Computed values

r2SCAN+rVV10 gives a-As₀.₄₃Se₀.₁₇S₀.₄ (remark: a learned potential made the glass) a vibrational contribution to the entropy at room temperature of 4.41 k_B per atom and a ZPE of 33.5 meV per atom. PBEsol+DMFT predicts that Hf2VAl in P4/mmm has a γ of 27.344 mJ/(mol K²). PBEsol+DMFT gives Rh₂SrSiGe in Fmm2 (I4mm order) a γ of 3.440 mJ/(mol K²). PBEsol+DMFT predicts that TiNb₂Ba₃O₉ in P3̄m1 (at 10 GPa) has a γ of 13.50 mJ/(mol K²). PBEsol+DMFT gives MoVTe4 in P-6m2 a γ of 19.218 mJ/(mol K²). r²SCAN predicts that AlZn₂Pt₃Zr₃ in Amm2 has an energy above the convex hull of 3 meV per atom, a cohesive energy of 5.50 eV/atom, a density of states at the Fermi energy of 0.54 per eV per atom, a Sommerfeld parameter γ from the bare DOS at EF of 11.43 mJ/(mol K²), a D_calc of 10.72 g/cm³ and an E_form (SOC) of -0.987 eV/atom. PBEsol+DMFT predicts that Ti2Co3Cu3 in Fmmm has a γ of 6.120 mJ/(mol K²). r2SCAN+rVV10 gives U₃CrTl₃S₈ in R3̄m an energy above the convex hull of 78 meV per atom, a cohesive energy of 4.82 eV/atom, a density of states at the Fermi energy of 0.33 per eV per atom, a Sommerfeld parameter γ from the bare DOS at EF of 11.6 mJ/(mol K²), a D_calc of 6.75 g/cm³ and an E_form (SOC) of -1.223 eV/atom. r²SCAN predicts that AuTeO4 in P21/c has an energy above the convex hull of 72 meV per atom, a cohesive energy of 3.43 eV/atom, a density of states at the Fermi energy of 0.06 per eV per atom, a Sommerfeld parameter γ from the bare DOS at EF of 0.84 mJ/(mol K²), a D_calc of 8.87 g/cm³ and an E_form (SOC) of -0.579 eV/atom. PBEsol+DMFT gives Cu₂Ni₃Co in P3m1 (+2.4% uniaxial strain along [11-20]) a γ of 58.788 mJ/(mol K²). r²SCAN gives CrPd5Au2 in I4/mmm an energy above the convex hull of 11 meV per atom, a cohesive energy of 3.98 eV/atom, a density of states at the Fermi energy of 0.86 per eV per atom, a Sommerfeld parameter γ from the bare DOS at EF of 16.24 mJ/(mol K²), a D_calc of 13.08 g/cm³ and an E_form (SOC) of -0.133 eV/atom. r2SCAN+rVV10 gives Bi₂Zn₂Ba₂O in P6₃/mmc a S_vib at 50 K of 50.4 J/(mol K), a S_vib at 100 K of 125.3 J/(mol K), a S_vib at 200 K of 226.8 J/(mol K), a S_vib at 298 K of 291.2 J/(mol K), a S_vib at 600 K of 410.2 J/(mol K) and a S_vib at 1000 K of 499.1 J/(mol K). PET-OMAD-S (machine-learned potential) predicts that PbCaSSe in R3m has an entropy at 298.15 K of 160.88 J/(mol K). r²SCAN gives Sn₇Ni₂Ba₃ in Cmmm an energy above the convex hull of 108 meV per atom, a cohesive energy of 3.65 eV/atom, a density of states at the Fermi energy of 0.61 per eV per atom, a Sommerfeld parameter γ from the bare DOS at EF of 17.2 mJ/(mol K²), a D_calc of 6.82 g/cm³ and an E_form (SOC) of -0.464 eV/atom. r2SCAN+rVV10 predicts that HgAg₂SiSe₃S in Cm has a heat capacity Cv at 50 K of 86.4 J/(mol K), a heat capacity Cv at 100 K of 135.2 J/(mol K), a heat capacity Cv at 200 K of 172.8 J/(mol K), a heat capacity Cv at 298 K of 185.6 J/(mol K), a heat capacity Cv at 600 K of 196.0 J/(mol K) and a heat capacity Cv at 1000 K of 198.4 J/(mol K). r²SCAN gives NbCu₂Ge in P4/mmm an energy above the convex hull of 124 meV per atom, a cohesive energy of 4.66 eV/atom, a density of states at the Fermi energy of 0.38 per eV per atom, a Sommerfeld parameter γ from the bare DOS at EF of 3.56 mJ/(mol K²) and a D_calc of 8.65 g/cm³. r²SCAN gives Ag5Zn2Sn in Immm an energy above the convex hull of 72 meV per atom, a cohesive energy of 2.52 eV/atom, a density of states at the Fermi energy of 0.28 per eV per atom, a Sommerfeld parameter γ from the bare DOS at EF of 5.28 mJ/(mol K²), a D_calc of 9.25 g/cm³ and an E_form (SOC) of 0.045 eV/atom. r²SCAN predicts that NbCa₃O₆ in P2₁/c has an energy above the convex hull of 104 meV per atom, a cohesive energy of 5.95 eV/atom, a density of states at the Fermi energy of 0.29 per eV per atom, a Sommerfeld parameter γ from the bare DOS at EF of 6.9 mJ/(mol K²) and a D_calc of 3.87 g/cm³. r²SCAN predicts that WGd₆O₁₂ in R3̄ has a S_vib at 50 K of 36 J/(mol K), a S_vib at 100 K of 122 J/(mol K), a S_vib at 200 K of 291 J/(mol K), a S_vib at 298 K of 431 J/(mol K), a S_vib at 600 K of 726 J/(mol K) and a S_vib at 1000 K of 958 J/(mol K). When WGd6O12 (phase not stated) is measured, the standard entropy is 569 J/(mol K) (298 K). self-consistent phonons (a learned potential corrected by r2SCAN, on DFT's structure as the potential relaxed it when warm) gives MgY₃N in Pm3̄m (temperature: 300) a vibrational entropy at room temperature from SCPH with an r2SCAN-corrected machine-learning potential of 157.5 J/(mol K) and a lattice anharmonicity σ at room temperature (SCPH with an r²SCAN-corrected force field, zero-point effects omitted) of 0.19. r²SCAN predicts that Np₈CrS₁₇ in C2/m has an energy above the convex hull of 2 meV per atom, a cohesive energy of 5.24 eV/atom, a density of states at the Fermi energy of 0.11 per eV per atom, a Sommerfeld parameter γ from the bare DOS at EF of 6.8 mJ/(mol K²) and a D_calc of 7.20 g/cm³. r²SCAN predicts that Ti₅CN₄ in Immm has an energy above the convex hull of 7 meV per atom, a cohesive energy of 6.79 eV/atom, a density of states at the Fermi energy of 0.37 per eV per atom, a Sommerfeld parameter γ from the bare DOS at EF of 8.7 mJ/(mol K²) and a D_calc of 5.32 g/cm³. r²SCAN gives TiZr₂Sc₆ in P4₂/mnm an energy above the convex hull of 88 meV per atom, a cohesive energy of 4.39 eV/atom, a density of states at the Fermi energy of 1.12 per eV per atom, a Sommerfeld parameter γ from the bare DOS at EF of 23.76 mJ/(mol K²) and a D_calc of 3.90 g/cm³. PBEsol+DMFT predicts that NbSe in P6₃/mmc has a γ of 4.520 mJ/(mol K²). r²SCAN gives GaPdMg in Pnma an energy above the convex hull of 0.0 meV per atom, a cohesive energy of 3.48 eV/atom, a density of states at the Fermi energy of 0.29 per eV per atom, a Sommerfeld parameter γ from the bare DOS at EF of 2.04 mJ/(mol K²) and a D_calc of 6.75 g/cm³. r²SCAN gives Sn₃InIr₄Sr₂ in P4̄m2 an energy above the convex hull of 0.0 meV per atom, a cohesive energy of 4.93 eV/atom, a density of states at the Fermi energy of 0.43 per eV per atom, a Sommerfeld parameter γ from the bare DOS at EF of 10.1 mJ/(mol K²), a D_calc of 10.58 g/cm³ and an E_form (SOC) of -0.484 eV/atom. r²SCAN gives Al₂ZrGe in I4/mmm a min. optical phonon freq. at Γ (imag. as negative) of 79.05 1/cm, an αV/3 (300 K) of 11.22 ppm/°C, a linear thermal expansion coefficient perpendicular to the c axis at room temperature of 9.201 ppm/°C, a linear thermal expansion coefficient parallel to the c axis at room temperature of 15.27 ppm/°C, an average Grüneisen parameter at room temperature of 1.709 and a heat capacity at room temperature under constant pressure of 93.96 J/(mol K). r²SCAN predicts that Fe₀.₆₈Nb₀.₁₆B₀.₁₆ metallic glass (remark: a learned potential made the glass) has a vibrational contribution to the entropy at room temperature of 3.24 k_B per atom and a ZPE of 45.0 meV per atom. PBEsol+DMFT gives a sheet of VS₂ in Cmce (2 layers) a γ of 11.394 mJ/(mol K²). PBEsol+DMFT predicts that SnRh₃ in Pm3̄m has a γ of 10.084 mJ/(mol K²). r²SCAN predicts that Au₇Pd₅ in C2/m has an energy above the convex hull of 31 meV per atom, a cohesive energy of 3.78 eV/atom, a density of states at the Fermi energy of 0.36 per eV per atom, a Sommerfeld parameter γ from the bare DOS at EF of 10.1 mJ/(mol K²), a D_calc of 16.11 g/cm³ and an E_form (SOC) of -0.086 eV/atom. r²SCAN gives Cr₄ZnCuS₈ in F4̄3m a heat capacity Cv at 50 K of 49 J/(mol K), a heat capacity Cv at 100 K of 153 J/(mol K), a heat capacity Cv at 200 K of 270 J/(mol K), a heat capacity Cv at 298 K of 309 J/(mol K), a heat capacity Cv at 600 K of 339 J/(mol K) and a heat capacity Cv at 1000 K of 346 J/(mol K).